First-principles data

When the (100) face of ordered CdSb₀.₇₅As₀.₂₅ [P2₁, monoclinic] is calculated with r2SCAN+rVV10, the surface energy is 0.51 J/m2.

We ran DFT-r2SCAN on the (110) surface of Li12MgZn12In4Ge16 [I-43m] and found that its surface energy is 0.65 J/m2.

When the (010) surface of Al2BAs3 [Imm2] (5.7 Å film) is calculated with WC (remark: doubtful: it includes the strain energy of another functional's geometry), the surface energy is 1.10 J/m2.

When the (010) face of CdCu₂GeS₃Se [Cm, monoclinic] (film 11.7 angstroms in thickness) is calculated with HSE03 (remark: doubtful: it includes the strain energy of another functional's geometry), the surface energy is 0.49 J/m2.

When the (001) face of Y-Sn compound Y₃Sn₄ [Cmcm, orthorhombic] is calculated with DFT-r2SCAN (remark: perhaps lowered by a distortion), the surface energy is 0.82 J/m2.

We ran DFT-r2SCAN on the (001) surface of IrPt3Si2 [Pmn21] and found that its surface energy is 2.08 J/m2.

When the (001) surface of Pd4ZnSi [Pnma] is calculated with RPBE, the surface energy is 1.09 J/m2.

When the (110) face of yttrium aluminum nitride YAl₃N₄ [P4̄3m, cubic] is calculated with DFT-r2SCAN, the surface energy is 1.44 J/m2.